Crystal	Space group	Theory	Electronic density of states near the Fermi level (within about 0.2 eV) [states/eV per atom]
Ba2Li	I4/mcm	LDA	1.382